Simulation summary

| compound | symmetry | theory | remark | magnetic moment [μB/formula unit] |
|---|---|---|---|---|
| Mo3ZrS5Te3 | P3m1 | HSE06+D3(BJ) | another spin order may be lower | 0.86 |
| AgCs2SbI6 | R-3 | r²SCAN+rVV10 | - | 0.00 |
| PdNiSr2H6 | Fm-3m | r²SCAN | - | 0.00 |
| V2CrO2F4 | Pmn21 | r²SCAN+U | - | 8.00 |
| Fe2BaOS2 | Pmmn | LDA | other calculations of this phase find no net moment | 6.84 |
| Sn4AgCs3 | Pmmn | PBE | - | 0.00 |
| CuLaTeS | P21/c | r²SCAN | - | 0.00 |
| Zr2O2Te | P-3m1 | r²SCAN | - | 0.00 |
| Al2GaFe3 | P4/mmm | HSE03 | doubtful: it relaxed to a cell whose proportions differ from the given one's by over 8%; other calculations of this phase find no net moment | 8.05 |
| Ca4SrO5 | C2/m | r²SCAN+rVV10 | - | 0.00 |
| Fe2TlNaO6 | R3 | r²SCAN+U | - | 8.0 |
| La3SbO7 | Cmcm | r²SCAN | - | 0.00 |
| Al4Co25 | I-43m | r²SCAN | - | 43.01 |
| CoRh2Zn | Fm-3m | r²SCAN | - | 3.85 |
| TiRhYO5 | P4/nmm | r²SCAN | - | 0.00 |
| YMgAg | P-62m | r²SCAN | - | 0.00 |
| Ga10Pt2Ni3 | R-3m | r²SCAN | - | 0.00 |
| Mn16ZnSr7F48 | P31m | r²SCAN | the magnetic order is undecided | 40.00 |
| Co3Sc2Si5 | C2/c | r²SCAN | the magnetic order is undecided | 0.00 |
| CrMnTaS6 | Cm | HSE06 | another spin order may be lower | 6.00 |
| Au3Cu3Ni2 | P2/m | r²SCAN | another spin order may be lower | 0.93 |
| Rb2CuCl4 | P4/mmm | r²SCAN+rVV10 | - | 0.00 |
| B6TeO12 | R-3 | HSE06 | - | 0.00 |
| NiCu5Cr2 | I4/mmm | r²SCAN | another spin order may be lower | 8.96 |